Compound; Symmetry; Functional; Result
SnGeSiO₆; P2; DFT-PBE; "unit cell volume 160.1 Å³; number of atoms in the cell 9"
MgIr3; Imm2; DFT-r2SCAN; "unit cell volume 115.1 Å³; number of atoms in the cell 8"
Sr₂HfNbO₆; P4/mmm; DFT-PBE; "unit cell volume 138.3 Å³; number of formula units Z 1; volume per atom 13.83 Å³"
LiAg3HfSe4; P-43m; TM; unit cell volume (Z = 1) 226.3 Å³